| formula | symmetry | method | result |
|---|---|---|---|
| BeO₃Th | Pm3̄m, #221 | r2SCAN meta-GGA | unit cell volume 48.30 Å³; number of formula units Z 1 |
| 3C-silicon carbide | F4̄3m, #216 | r2SCAN+D3(BJ) | cell volume (8 atoms) 81.81 Å³ |
| C₄Hf₂NbV | Pmmm, #47 | DFT (PBEsol) | cell volume V 89.15 Å³; number of atoms in the cell 8 |
| Fe₃Li₄Ni₃O₁₆Sn₂ | Cm, #8 | r2SCAN+U | unit cell volume (Z = 2) 565.0 Å³ |
| GeSiC2 | P3m1 | DFT (PBE) | conventional cell volume (12 atoms) 136.0 Å³ |
| Au₃Ba₃In₈ | Immm, #71 | r2SCAN meta-GGA | volume of the unit cell (28 atoms) 784.0 Å³ |
| GaPd₂Sc | P6₃/mmc, #194 | PET-MAD-S 1.6 (machine-learned potential) | unit cell volume (8 atoms) 135.5 Å³ |
| GaGeKS₄ | P2₁, #4 | r2SCAN+rVV10 | volume of the unit cell 722.7 Å³; number of atoms in the cell 28 |
| L10 AuAg | P4/mmm | DFT (PBE) | volume of the unit cell 35.66 Å³; number of atoms in the cell 2 |
| MgO₄Sn₂Zn | Cmmm, #65 | WC | volume of the conventional unit cell (16 atoms) 219.7 Å³ |
| C₃Fe₇ | Pnma, #62 | HSEsol | unit cell volume 369.6 Å³; number of atoms in the cell 40; volume per atom 9.240 Å³ |
| β-arsenic telluride | - | rev-vdW-DF2 | unit cell volume (hexagonal axes) 423.8 Å³; number of formula units Z 3 |
| half-Heusler RhSbTh | - | r2SCAN meta-GGA | unit cell volume 301.2 Å³; number of atoms in the cell 12 |
| CCr₂N₂Zr | I4mm, #107 | DFT (PBEsol) | volume of the unit cell (Z = 2) 118.2 Å³; volume per atom 9.851 Å³ |
| SnPbGe2Si16 | Pm | DFT (PBE) | volume of the unit cell 444.6 Å³; number of atoms in the cell 20 |
| O₈SrTiV₂ | C2/m, #12 | HSE06 hybrid DFT | cell volume (24 atoms) 349.3 Å³ |